DFT results

Within DFT (r2SCAN), the (110) facet of half-Heusler MgPtSb is found to have a surface energy of 0.99 J m-2.
The (11-28) facet of BO3SbSr3 in P6_3/mmc was studied in r2SCAN+rVV10, where its surface energy equals 0.96 J m-2.
Within DFT (r2SCAN), the (211) facet of Mo3Sc in Pm-3n is found to have a surface energy of 2.28 J m-2.
Within DFT (r2SCAN), the (010) facet of Ac2AlRu2 in Cmce is found to have a surface energy of 0.78 J m-2.
Within DFT (r2SCAN), the (010) facet of CN3Ti4 in C2/m (7.5 Å thin film) (remark: doubtful: it includes the strain energy of another functional's geometry) is found to have a surface energy of 3.21 J m-2.
The (001) surface of Au4Ag in Immm (14.7 Å film) was studied in DFT-PBE, where its surface energy equals 0.88 J m-2.
Within SCAN, the (110) surface of Pb2SSe in P4/mmm (12.0 Å film) (remark: doubtful: it includes the strain energy of another functional's geometry) is found to have a surface energy of 0.21 J m-2.
Within DFT (r2SCAN), the (100) facet of CuIrSn2Ti2 in I-42d is found to have a surface energy of 1.92 J m-2.
Within DFT (r2SCAN), the (001) surface of rock-salt AgCl in Fm-3m (8.4 Å film) (remark: doubtful: it includes the strain energy of another functional's geometry) is found to have a surface energy of 0.25 J m-2.
The (11-20) facet of ordered Ga0.5Al0.5As in P3m1 (8.0 Å thin film) was studied in DFT (r2SCAN), where its surface energy equals 0.70 J m-2.
The (100) facet of GePdZr in Pnma was studied in r2SCAN+rVV10, where its surface energy equals 2.47 J m-2.
Within PBE+D4, the (11-20) facet of ordered HgS0.5Se0.5 in P3m1 (6.5 Å thin film) (remark: doubtful: it includes the strain energy of another functional's geometry) is found to have a surface energy of 0.29 J m-2.
The (001) facet of LuOs2Si2 in I4/mmm was studied in r2SCAN+rVV10, where its surface energy equals 2.01 J m-2.
Within PBEsol+D3, the (010) facet of ordered AlP0.2As0.8 in Cm (8.0 Å thin film) (remark: doubtful: it includes the strain energy of another functional's geometry) is found to have a surface energy of 1.03 J m-2.
Within PET-OMAD-S (machine-learned potential), the (110) facet of Ge2MoSi4W2 in Imm2 (9.3 Å thin film) is found to have a surface energy of 2.47 J m-2.
Within DFT-PBEsol, the (11-20) facet of Al6LuTh in P-6m2 (12.6 Å thin film) is found to have a surface energy of 1.48 J m-2.